DFT results

Task: estimate the r2SCAN+rVV10 result for EuKRb2Cl6 (R-3m).
Answer: magnetic moment 0.60 μB per atom

Q: What does r²SCAN give for Al2Co3Fe (P4/mmm)?
A: The magnetic moment is 0.87 μB per atom.

Task: estimate the r²SCAN result for Ga3RuNi4Y2 (P-4m2).
Answer: magnetic moment 0.00 μB per atom

Task: estimate the r2SCAN+D3(BJ) result for a nanosheet of VNb3Te8 (R-3m) (3-layer) (remark: not the ground state).
Answer: magnetic moment 0.23 μB per atom

Q: What does WC give for AuMn2C (R-3m)?
A: The magnetic moment is 1.21 μB per atom.

Q: What does PBEsol+SOC give for Al2CoDy (Cmcm)?
A: The magnetic moment is 1.20 μB per atom.

Task: estimate the r2SCAN+rVV10 result for Rb2Cu2CrTe4 (C2/m).
Answer: magnetic moment 0.00 μB per atom

Q: What does r2SCAN+U give for FeLi5F8 (Cmmm)?
A: The magnetic moment is 0.00 μB per atom.

Q: What does r²SCAN give for GaAuK (P213)?
A: The magnetic moment is 0.00 μB per atom.

Q: What does r²SCAN give for Cu3Ni3Co(11-20) surface (R3m) (slab thickness = 4.9 Å)?
A: The magnetic moment is 0.61 μB per atom.

Task: estimate the r2SCAN+U result for Cu2GaAlO2(AsO4)2 (P21).
Answer: magnetic moment 0.00 μB per atom

Q: What does r²SCAN give for In3Rh4Nd2 (C2/m) (remark: 4f moments left out)?
A: The magnetic moment is 0.00 μB per atom.